BaAu2Bi2 (space group P21/m)
functional: r2SCAN+rVV10
minimum gold–bismuth bond distance d_min: 2.79 Å
minimum barium–gold bond distance d_min: 3.37 Å

BaMgSbF7 (space group P2_1/c)
functional: r²SCAN
minimum magnesium–fluorine bond distance d_min: 1.92 Å
minimum antimony–fluorine bond distance d_min: 2.06 Å
minimum barium–fluorine bond distance d_min: 2.59 Å

Na(NH3)I (space group P2_1/m)
functional: r2SCAN+rVV10
minimum nitrogen–hydrogen bond distance d_min: 1.02 Å
minimum sodium–nitrogen bond distance d_min: 2.39 Å
minimum hydrogen–iodine bond distance d_min: 2.91 Å

CsCeTeCl2 (space group Cmcm)
functional: r2SCAN+rVV10
minimum cerium–chlorine bond distance d_min: 2.72 Å
minimum cerium–tellurium bond distance d_min: 3.23 Å
minimum cesium–chlorine bond distance d_min: 3.39 Å